Task: give the experimental result for HgIn2Se4 (I-4, 14 atoms per cell).
Answer: unit cell volume 391.5 Å³

Q: What unit cell volume has been measured for YMnO3 (hexagonal, LuMnO3 type, P63cm, Z = 6, 298 K, cooled from 1100 °C, X-ray diffraction)?
A: 370.7 Å³.